Simulation summary

RbCuC2 in P42/mmc by PBEsol -> volume of the conventional unit cell 196.4 Å³, number of formula units Z 2